Simulation summary

Formula	Symmetry	Method	Remark	Result
RhCaSr2O6	Fm-3m, cubic	DFT-r2SCAN	-	volume of the unit cell (40 atoms) 551.2 Å³; volume per atom 13.78 Å³
Mg25Te2S23	Immm, orthorhombic	DFT-r2SCAN	-	cell volume V (100 atoms) 1861 Å³; volume per atom 18.61 Å³
Al2Ga2P3As	Amm2, orthorhombic	DFT-PBE	-	cell volume 344.3 Å³; number of formula units Z 2
SnAg2Pd	Fm-3m, cubic	LAK	-	volume of the conventional unit cell 314.3 Å³; number of atoms in the cell 16; volume per atom 19.64 Å³
WCrN2	P-3m1, trigonal	SCAN	doubtful	conventional cell volume 36.33 Å³; number of formula units Z 1
SnLu2O4	I4/m, tetragonal	r²SCAN+rVV10	-	unit cell volume (56 atoms) 929.6 Å³
Mo2VZr	P2/m, monoclinic	DFT-r2SCAN	-	cell volume 65.61 Å³; number of formula units Z 1; volume per atom 16.40 Å³
RhFe2Zr3	P4/mmm, tetragonal	DFT-PBEsol	-	unit cell volume (Z = 1) 96.02 Å³
PdK2H3Br	Amm2, orthorhombic	DFT-r2SCAN	-	unit cell volume (Z = 2) 267.6 Å³
PtMgO3	R3c, rhombohedral	DFT-PBEsol	-	unit cell volume (hexagonal axes) 314.3 Å³; number of atoms in the cell 30
PtNa2Se2	Cmc2_1, orthorhombic	DFT-PBEsol	-	volume of the conventional unit cell (Z = 4) 445.8 Å³
HgCdMg2S2Se2	Pmm2, orthorhombic	DFT-r2SCAN	-	conventional cell volume (8 atoms) 206.7 Å³
CsTlCu2F4	I222	PET-MAD-S 1.6+D3(BJ) (machine-learned potential)	-	volume of the conventional unit cell (Z = 2) 311.6 Å³
SnRhTa	P6_3/mmc, hexagonal	DFT-r2SCAN	-	cell volume (Z = 2) 103.0 Å³; volume per atom 17.16 Å³
NbTa5Si2	P-4m2, tetragonal	r²SCAN+D3(BJ)-ATM+SOC	-	unit cell volume (8 atoms) 131.3 Å³
Co3Fe5	Im-3m, cubic	DFT-r2SCAN	-	unit-cell volume (Z = 2) 182.6 Å³; volume per atom 11.41 Å³
Ag7Cu2	P-31m, trigonal	MACE-MPA-0 (machine-learned potential)	-	unit-cell volume (Z = 1) 151.4 Å³; volume per atom 16.83 Å³
L12 Au3Pd	Pm-3m, cubic	PET-OMat-S (machine-learned potential)	-	volume of the conventional unit cell (Z = 1) 68.82 Å³
Li3OI	Pm-3m	DFT-r2SCAN	-	cell volume V (5 atoms) 70.12 Å³; volume per atom 14.02 Å³
AuGeAs	R3m, rhombohedral	PET-MAD-S 1.6+D3(BJ) (machine-learned potential)	-	unit cell volume (hexagonal axes, Z = 3) 216.0 Å³
Zn5Pt4Sr2	Fmmm, orthorhombic	DFT-r2SCAN	-	unit-cell volume 856.7 Å³; number of atoms in the cell 44; volume per atom 19.47 Å³
NaInRuH6	P312	MACE-MPA-0 (machine-learned potential)	-	volume of the unit cell 101.5 Å³; number of atoms in the cell 9; volume per atom 11.27 Å³
HgCd2Mg2Se5	Imm2, orthorhombic	DFT-PBEsol	-	unit cell volume 548.7 Å³; number of formula units Z 2
FeSi2	Fm-3m	MS-PBEl	-	volume of the conventional unit cell 153.6 Å³; number of atoms in the cell 12